Computed values

* Pb4ZnSeTe4 in R3m: AM05 (remark: doubtful: it includes the strain energy of another functional's geometry) energy of formation -0.23 eV per atom